Ta7W [R-3m]
functional: r2SCAN
λ at the reflectance dip: 570 nm
reflectance at the dip: 41 %

Mg2Ga2Sn [P4/mbm]
functional: r2SCAN
λ at the reflectance dip: 390 nm
reflectance at the dip: 68 %